DFT results

| Crystal | Space group | Theory | Result |
|---|---|---|---|
| tetragonal Ir8Al | I4/mmm, no. 139 | GGA-PBEsol | conventional cell volume (Z = 2) 253.2 Å³; volume per atom 14.07 Å³ |
| diamond cubic Si | Fd-3m | GFN1-xTB (tight binding) | conventional cell volume (8 atoms) 175.9 Å³ |